Computed values

Within GFN1-xTB (tight binding), In6PN5 (P31m) is found to have a unit-cell volume (12 atoms) of 224.8 Å³.

Within vdW-DF-cx, La1 O6 Pt1 Sb1 (No. 149) is found to have a cell volume V (9 atoms) of 127.5 Å³.

V4 W1 (No. 166) was studied in r²SCAN+SOC, where its unit cell volume (hexagonal axes) equals 206.5 Å³, its number of formula units Z equals 3 and its volume per atom equals 13.77 Å³.

La2Os2Ge2C (C2/m) was studied in r²SCAN, where its cell volume equals 277.1 Å³, its number of atoms in the cell equals 14 and its volume per atom equals 19.79 Å³.